First-principles data

[r2SCAN meta-GGA] monoclinic CdO8P2Si (C2/m, no. 12): net moment per formula unit = 0.00 μB
[r2SCAN meta-GGA] rhombohedral P3ScZn3 (R3m, no. 160): net moment per formula unit = 0.00 μB
[DFT (PBEsol)] orthorhombic Co2MnNi4Pt (Fmm2, no. 42) (remark: another spin order may be lower): net moment per formula unit = 9.77 μB
[DFT-LDA] cubic Fe3Sn (Fm-3m, no. 225): net moment per formula unit = 6.48 μB
[r2SCAN meta-GGA] orthorhombic Cu3La (Pnma, no. 62): net moment per formula unit = 0.00 μB
[HSE06 hybrid DFT] orthorhombic Sr2SnO4 (strontium orthostannate) (Cmce, no. 64): net moment per formula unit = 0.00 μB
[LAK] tetragonal FeHf3 (P4/mmm, no. 123) (remark: another spin order may be lower): net moment per formula unit = 0.50 μB
[r2SCAN+rVV10] monoclinic F4TiTl (C2/c, no. 15) (remark: the magnetic order is undecided): net moment per formula unit = 1.00 μB
[r2SCAN+rVV10] α-copper indium diselenide: net moment per formula unit = 0.00 μB
[r2SCAN+rVV10] cubic At6Cs2Np (Fm-3m, no. 225): net moment per formula unit = 0.00 μB
[r2SCAN meta-GGA] trigonal As2CuGdMg (P3m1, no. 156): net moment per formula unit = 0.00 μB
[mBJ] MnI2 (C2/m): net moment per formula unit = 0.00 μB
[r2SCAN+rVV10] cubic AgCs2F6Tl (Fm-3m, no. 225): net moment per formula unit = 0.00 μB
[RPBE] tetragonal UAs2 (uranium diarsenide) (P4/nmm, no. 129) (remark: in its own antiferromagnetic order): net moment per formula unit = 0.00 μB
[DFT (PBEsol)] Fe2MnPt (P-6m2) (remark: another spin order may be lower): net moment per formula unit = 8.87 μB
[r2SCAN+rVV10] trigonal Cr2O8Pt (P-3, no. 147): net moment per formula unit = 0.00 μB
[r2SCAN meta-GGA] rhombohedral N4Si2Zr (R-3m, no. 166): net moment per formula unit = 0.00 μB
[r2SCANh] tetragonal CdCr8Mg2Pd9Pt4 (P4/mmm, no. 123): net moment per formula unit = 0.00 μB
[r2SCAN+rVV10] tetragonal Co3NbP2 (I4/mmm, no. 139): net moment per formula unit = 0.00 μB
[r2SCAN meta-GGA] monoclinic As2Mn (C2/m, no. 12): net moment per formula unit = 0.00 μB
[r2SCAN+U] monoclinic BaBr8Ga2U (P2/m, no. 10): net moment per formula unit = 2.00 μB
[r2SCAN meta-GGA] orthorhombic AlLuO5Sr2 (Ima2, no. 46): net moment per formula unit = 0.00 μB
[r2SCAN meta-GGA] orthorhombic Ba4Si3Zn (Amm2, no. 38): net moment per formula unit = 0.00 μB
[r2SCAN meta-GGA] monoclinic CrGaO3 (C2/c, no. 15): net moment per formula unit = 0.00 μB